Simulation summary

- B20 CoSi [P213], +1% uniaxial strain along [111]: MACE-MPA-0 (machine-learned potential) total energy per atom referenced to zero strain 1.138 meV/atom, σ (uniaxial, tension positive) 3.370 GPa
- Fe3Co4 [No. 139]: r²SCAN largest site-resolved magnetic moment 3.06 μ_B, volume magnetization μ_0M 2.35 T, magnitude of the spin polarization at the Fermi level 26 %, energetic preference for ferromagnetism over the lowest-lying alternative ordering 93 meV per magnetic atom
- Fr2CdZn3F12 [No. 166]: r²SCAN worst-axis resistivity scaling figure of merit ρ_0 × λ 71.5 ×10⁻¹⁶ Ω m², degree of transport spin polarisation -100 %
- La5GaSe8 [No. 82]: r2SCAN and r2SCAN+rVV10 refractive index n_⊥ for polarisation normal to c 3.022, refractive index for light polarized along the c axis 2.970
- SnO2(110) with a HoAuSn(110) overlayer, lattice match 2: r2SCAN+rVV10 with HSE06 band edges (remark: 4f levels left out) hole barrier from HoAuSn into SnO2 3.66 eV, electron barrier from SnO2 into HoAuSn 0.844 eV
- Ba4UTi3O12 [I4/mmm]: r2SCAN+U per-atom electron population of the occupied Ba(5p) states 5.9, VBM-referenced center of mass of the occupied Ba 5p partial DOS -12.99 eV, per-atom electron population of the occupied U(6d) states 1.6, VBM-referenced center of mass of the occupied U 6d partial DOS -5.88 eV, per-atom electron population of the occupied U(5f) states 2.6, VBM-referenced center of mass of the occupied U 5f partial DOS -3.56 eV
- CaAg6F8 [No. 148]: r2SCAN + spin-orbit coupling (remark: The undoped crystal's own electrons and holes change the coefficient by 10 μV/K or more up to 10¹⁸ per cm³ at 600 K and up to 10¹⁹ at 900 K, and the second set's often at heavier doping and lower temperature too. Those values, of which some even have their sign reversed, hang on the gap, and on giving electrons and holes the same relaxation time. r2SCAN usually makes a gap too narrow. HSE06 gives these bands a gap of 2.36 eV; The holes are so heavy that they may hop rather than move in bands, which the calculation assumes) S_undoped(600 K) with DOS scattering -825 uV/K, S_undoped(900 K) with DOS scattering -536 uV/K
- YAgZn2 [Fm-3m]: PET-OMat-S (machine-learned potential) softest optical mode frequency at q = 0 (negative if unstable) 94.21 cm^-1
- Tb2O2Te(101) with a MgBr2(0001) overlayer: r2SCAN+rVV10 with HSE06 band edges (remark: 4f levels left out) hole barrier from MgBr2 into Tb2O2Te -4.91 eV, electron barrier from Tb2O2Te into MgBr2 -1.22 eV
- InF3 [No. 62]: r²SCAN E_above_hull 20 meV/atom, cohesive energy per atom 4.04 eV per atom, theoretical density 6.24 g/cc [observed: InF3 (R-3c): cohesive energy 4.31 eV per atom (heats of formation); InF3 (hexagonal, R-3c): density 4.39 g/cm³ (298 K)]
- K5V3Cl12 [No. 189]: r2SCAN+U+rVV10 density of electronic states at ε_F 0.36 per eV per atom
- PbSn3Se4 [Cmmm]: LDA enthalpy of formation -0.43 eV per atom
- Mn3Ir [P63/mmc], (10-13) surface: r²SCAN electron work function 4.19 eV
- CuAu-I ordered In0.5Ga0.5As [No. 115], vacant indium site next to tin replacing indium, ordered arrangement of the alloy atoms: HSE06 (remark: Sn_In–v_In can rearrange into a lower defect) acceptor ionization energy (0/-1) 0.19 eV, (0/-1) CTL below the CBM 0.44 eV, (-1/-2) CTL above the VBM 0.45 eV, (-1/-2) CTL below the CBM 0.17 eV
- K3Ag [Fm-3m]: r²SCAN ε_1 at 633 nm -5.6, imaginary part of the dielectric function at 633 nm 1.9
- BS2F3 [C2/c], electrons: HSE06 + spin-orbit coupling thermoelectric power (TEP) at 600 K with doping of 1e+18 per cubic centimetre -764 uV/K, thermoelectric power (TEP) at 600 K with doping of 1e+19 per cubic centimetre -566 uV/K, thermoelectric power (TEP) at 600 K with doping of 1e+20 per cubic centimetre -368 uV/K, thermoelectric power (TEP) at 600 K with doping of 1e+21 per cubic centimetre -174 uV/K